Calculated properties

compound  symmetry  system  functional  remark  result  measured
LuGaS2  R3m  -  r²SCAN  -  theoretical Kane energy parameter of the lowest vertical band-to-band transition 1.66 eV  -
Pb2CdS2Se  I4/mmm  -  r²SCAN  -  mass density 7.253 g/cm³; average nearest-neighbor distance ⟨d_NN⟩ 2.795 Å; lattice parameter a 4.180 Å; lattice parameter c 17.56 Å; Cd-site bond length averaged over the 6 nearest neighbours 2.866 Å  -
HfNa2TeO6  P2_1/c  -  HSE  -  E_form -2.11 eV/atom  -
Mn(OH)3  Cc  -  r²SCAN+rVV10  -  cell volume per atom 7.7 Å³ per atom  -
Ga3Ir2Li5  R-3m  -  r²SCAN  -  net magnetization 0.00 μB/atom  -
rock salt tantalum carbide  -  -  GGA-PBEsol  without LO-TO splitting  highest-frequency Γ mode without LO–TO splitting 561 cm⁻¹  -
12R-lead iodide  -  -  rev-vdW-DF2  -  E_form -0.63 eV/atom  PbI2 (CdI2 type, P-3m1): formation enthalpy -41.85 kcal/mol (298 K)
VTa5P2  C2  -  r²SCAN  -  mass density 13.41 g/cm³; energy of cohesion 7.01 eV/atom; total DOS at the Fermi energy 0.54 per eV per atom  -
indium monotelluride (InTe)  Fm-3m  at 1.5 GPa  r²SCAN  -  N(E) within ~0.2 eV of E_F 0.465 states/eV per atom; Fermi-surface average of v_F 9.726 10⁵ m/s  -
Ga2Pt3Sr  P6/mmm  -  r²SCAN  -  mass density 12.24 g/cm³; energy of cohesion 5.03 eV/atom; total DOS at the Fermi energy 0.21 per eV per atom  -
SbGaSe2S  -  nanosheet, two layers, parallel, Se over Se  HSEsol  doubtful  electron affinity 4.76 eV  -
Li7B2  P-6m2  -  r²SCAN  -  mass density 0.78 g/cm³; energy of cohesion 2.68 eV/atom; total DOS at the Fermi energy 0.34 per eV per atom  -
Ga3PSb2  I-4m2  -  r²SCAN  -  theoretical E_g 0.44 eV  -
ScMg2SbO6  R3  -  r²SCAN  -  mass density 4.68 g/cm³; energy above the convex hull of competing phases 16 meV per atom; energy of cohesion 5.44 eV/atom  -
(ClO2F)4(Cl2)  P-1  -  HSE  -  theoretical smallest valence-to-conduction band separation at the same k-point 3.87 eV  -
La3Si3F2  Cmcm  -  r²SCAN+rVV10  -  E_form -2.04 eV/atom  -
Be6Li2K3F17  R3  -  HSE  -  theoretical smallest valence-to-conduction band separation at the same k-point 8.29 eV  -
BeMgF4  I4_1/amd  -  PBE0  -  theoretical smallest valence-to-conduction band separation at the same k-point 11.04 eV; mass density 3.11 g/cm³  -
indium borate (InBO3)  R32  -  r²SCAN  -  ε(0) 9.1  -
Ga2Li3  R-3m  -  WC  -  N(E) within ~0.2 eV of E_F 0.185 states/eV per atom  -
CaY2HfO6  R3  -  HSE  -  E_form -3.56 eV/atom  -
BeCuBr3  P222_1  -  HSE  -  theoretical E_g 3.50 eV  -
Ga2Ca  P6_3/mmc  -  r²SCAN  -  intrinsic resistivity at 300 K 31.4 μΩ-cm  -
KCdI3  Pnma  -  r²SCAN  -  cell volume per atom 38.6 Å³ per atom  -